Calculated properties

Task: estimate the PBE result for AuBO₂ (space group P3m1, trigonal).
Answer: unit cell volume (4 atoms) 40.85 Å³

Task: estimate the PBE result for ZrPtSi (space group Pnma, orthorhombic).
Answer: unit cell volume (12 atoms) 199.4 Å³

Q: What does rSCAN give for berlinite (aluminum phosphate) (space group P3₂21, trigonal)?
A: The conventional cell volume is 231.9 Å³, the number of formula units Z is 3 and the volume per atom is 12.88 Å³.

Task: estimate the r²SCAN+rVV10 result for Tl4GeTe3 (space group Cc).
Answer: volume of the conventional unit cell (32 atoms) 1018 Å³

Task: estimate the PET-OMat-S (machine-learned potential) result for NaCl-type tin monosulfide.
Answer: conventional cell volume (Z = 4) 200.0 Å³

Q: What does SevenNet-l3i5+D3(BJ) (machine-learned potential) give for scandium tantalate (space group P4̄m2, tetragonal)?
A: The unit cell volume (Z = 1) is 63.00 Å³ and the volume per atom is 10.50 Å³.

Task: estimate the PBEsol+D3 result for wurtzite beryllium oxide.
Answer: conventional cell volume 27.63 Å³, number of formula units Z 2 and volume per atom 6.907 Å³

Q: What does r²SCAN give for Ca₃MgZn₈ (space group R3m, rhombohedral)?
A: The conventional cell volume (hexagonal axes) is 675.0 Å³, the number of formula units Z is 3 and the volume per atom is 18.75 Å³.

Q: What does r²SCAN give for Hf₅Ge₃ (space group I4/mcm, tetragonal)?
A: The cell volume is 606.4 Å³, the number of formula units Z is 4 and the volume per atom is 18.95 Å³.

Task: estimate the PBE result for Ba3SrTaNbO9 (space group P3m1).
Answer: unit cell volume 241.1 Å³, number of atoms in the cell 15 and volume per atom 16.07 Å³

Task: estimate the r²SCAN result for Cs₂FeCuH₆ (space group P3̄m1, trigonal).
Answer: unit-cell volume 158.0 Å³ and number of atoms in the cell 10

Task: estimate the PBE result for Zr₂CoP (space group P2₁/m, monoclinic).
Answer: volume of the unit cell (8 atoms) 133.6 Å³

Q: What does r²SCAN+rVV10 give for ZrMo₂SiC₄ (space group P3m1, trigonal)?
A: The conventional cell volume is 102.6 Å³, the number of formula units Z is 1 and the volume per atom is 12.82 Å³.

Q: What does PBEsol give for Al4RhNi (space group I422)?
A: The unit cell volume (12 atoms) is 176.7 Å³.

Q: What does PET-OMat-S (machine-learned potential) give for Ag2CdSiTe4 (space group Aem2)?
A: The unit cell volume (Z = 4) is 1050 Å³ and the volume per atom is 32.81 Å³.

Q: What does r²SCAN give for LiHgPb₂ (space group Pmma, orthorhombic)?
A: The cell volume is 1791 Å³, the number of formula units Z is 18 and the volume per atom is 24.87 Å³.

Q: What does PET-OMat-S (machine-learned potential) give for Ba2YAsO6 (space group Fm-3m)?
A: The cell volume (40 atoms) is 568.9 Å³.

Q: What does SevenNet-0 (machine-learned potential) give for Ag₂AuSn (space group Pmm2, orthorhombic)?
A: The unit cell volume (Z = 2) is 156.7 Å³.

Task: estimate the mBEEF result for Sr₂Ca₃Bi₂O₂ (space group P4̄m2, tetragonal).
Answer: cell volume (9 atoms) 240.3 Å³

Q: What does PBE give for CGeSi₄ (space group P3m1, trigonal)?
A: The unit-cell volume (Z = 1) is 105.1 Å³ and the volume per atom is 17.51 Å³.

Q: What does r²SCAN give for La5Sc2Mg (space group I4mm)?
A: The cell volume V (Z = 2) is 510.4 Å³.

Q: What does LDA give for Y₂C₃N₆ (space group C2/m, monoclinic)?
A: The volume of the unit cell (Z = 2) is 265.0 Å³.

Task: estimate the vdW-DF3-opt1 result for Sc₂Rh₄ZnAl (space group P4/mmm, tetragonal).
Answer: conventional cell volume 117.1 Å³ and number of formula units Z 1

Task: estimate the vdW-DF2 result for ferric oxide (space group R3̄c, rhombohedral).
Answer: unit-cell volume (hexagonal axes, Z = 6) 281.1 Å³